Simulation summary

## MnPoO3 [Pnma]
r2SCAN+U results
ρ: 7.93 g/cm3
decomposition energy (negative if stable): 36 meV per atom